Formula  Space group  Theory  Remark  Result
HfZrTiSe6  Cm  r2SCAN+rVV10  -  volume of the unit cell (Z = 2) 438.4 Å³
Pt4Ag  I4/m  r2SCAN  -  volume of the unit cell 156.0 Å³; number of formula units Z 2
Mg2MnZnO4  P4mm  SevenNet-l3i5 (machine-learned potential)  not the ground state  volume of the unit cell 81.88 Å³; number of formula units Z 1; volume per atom 10.24 Å³
LaPdSn2Si  I4mm  r2SCAN  -  volume of the unit cell 229.8 Å³; number of atoms in the cell 10